{"formula": "rubidium hexaiodostannate", "sg": "P21/c, no. 14", "xc": "MACE-MPA-0 (machine-learned potential)", "volume of the conventional unit cell (18 atoms) [Å³]": 834.5}
{"formula": "fcc titanium", "xc": "DFT-PBE", "conventional cell volume [Å³]": 69.37, "number of atoms in the cell": 4}
{"formula": "arsenopyrite (iron arsenic sulfide)", "xc": "DFT-PBE", "remark": "doubtful", "unit cell volume [Å³]": 174.7, "number of formula units Z": 4}
{"formula": "ordered Zr0.5Ti0.5PdCuAl", "sg": "P-4m2, no. 115", "xc": "DFT-r2SCAN", "unit cell volume (8 atoms) [Å³]": 120.4}
{"formula": "Cs2 Se4 Si1", "sg": "C2/m, no. 12", "xc": "r2SCAN+rVV10", "volume of the conventional unit cell (28 atoms) [Å³]": 977.2}
{"formula": "Cu7 Pd1", "sg": "Pmm2, no. 25", "xc": "PET-OMAD-S (machine-learned potential)", "unit-cell volume [Å³]": 94.59, "number of atoms in the cell": 8, "volume per atom [Å³]": 11.82}
{"formula": "BiLaO3", "sg": "R3c", "xc": "DFT-PBEsol", "conventional cell volume (hexagonal axes) [Å³]": 499.0, "number of formula units Z": 6, "volume per atom [Å³]": 16.63}
{"formula": "Gd2 Ni3 Si5", "sg": "Ibam, no. 72", "xc": "DFT-r2SCAN", "volume of the unit cell (Z = 4) [Å³]": 602.0}
{"formula": "TaSb2PO10", "sg": "Amm2", "xc": "PET-OMat-S (machine-learned potential)", "unit cell volume [Å³]": 423.5, "number of formula units Z": 2, "volume per atom [Å³]": 15.12}
{"formula": "ordered Zr0.75Ti0.25S2", "sg": "P-43m, no. 215", "xc": "MACE-MPA-0 (machine-learned potential)", "conventional cell volume (12 atoms) [Å³]": 245.2}
{"formula": "ordered ZnSe0.8Te0.2", "sg": "Imm2, no. 44", "xc": "DFT-PBEsol", "unit-cell volume [Å³]": 467.8, "number of atoms in the cell": 20}
{"formula": "Au1 Bi1 Ca1", "sg": "P63mc, no. 186", "xc": "r2SCAN+rVV10", "conventional cell volume (6 atoms) [Å³]": 154.3, "volume per atom [Å³]": 25.71}